| Formula | Symmetry | Functional | Result |
|---|---|---|---|
| AgInSTe | R3m, #160 | DFT (PBEsol) | volume of the conventional unit cell (hexagonal axes, Z = 3) 343.8 Å³ |
| ordered AgIn0.5Ga0.5Te2 | Ama2, #40 | PET-OMat-S (machine-learned potential) | unit-cell volume 1079 Å³; number of atoms in the cell 32; volume per atom 33.73 Å³ |
| Zn2Be7S8 | P-4m2, #115 | r2SCAN meta-GGA | cell volume 269.1 Å³; number of atoms in the cell 17 |
| B3As2Sb | Cc, #9 | PET-MAD-S 1.6 (machine-learned potential) | cell volume (24 atoms) 361.5 Å³ |